Computed values

trigonal TaNbC (tantalum niobium carbide) (#156); r2SCAN meta-GGA; energy above the hull (EAH) 3 meV/atom; E_coh 7.98 eV atom⁻¹; DOS(E_F) 0.23 per eV per atom; bare linear specific-heat coefficient γ_b 1.62 mJ/(mol K²); calculated density 11.33 g/cm^3; E_form (SOC) -0.648 eV atom⁻¹